Calculated properties

[PBE] Fe6 N1 Ni2 (space group I4/mmm): total magnetic moment = 15.28 μB/formula unit
[TM] Cu3Co (space group R-3m) (remark: other calculations of this phase find no net moment): total magnetic moment = 1.54 μB/formula unit
[r²SCAN] Cu2B2Se3S (space group C2): total magnetic moment = 0.00 μB/formula unit
[r2SCAN+rVV10] Ba1 Rb1 Se4 U1 (space group I4mm): total magnetic moment = 0.00 μB/formula unit
[PBE] Mn2CoSn (space group F-43m) (remark: other calculations of this phase find no net moment): total magnetic moment = 7.47 μB/formula unit
[r2SCAN+rVV10] TlCuHfS3 (space group Cmcm): total magnetic moment = 0.00 μB/formula unit
[r2SCAN+U+rVV10] Br1 Cl3 Mo1 (space group P-1): total magnetic moment = 0.00 μB/formula unit
[r²SCAN] Cu2 Mg1 Si2 (space group I4/mmm): total magnetic moment = 0.00 μB/formula unit
[LDA+U] Ge1 O4 V1 (space group I41md) (remark: other calculations of this phase find no net moment): total magnetic moment = 1.00 μB/formula unit
[r²SCAN] Gd2 Hf1 O5 (space group Cmcm): total magnetic moment = 0.00 μB/formula unit
[r²SCAN] CrIr4Ga3 (space group P4/mmm): total magnetic moment = 0.00 μB/formula unit
[LDA] FeIn5 (space group I4/mcm) (remark: another spin order may be lower): total magnetic moment = 2.02 μB/formula unit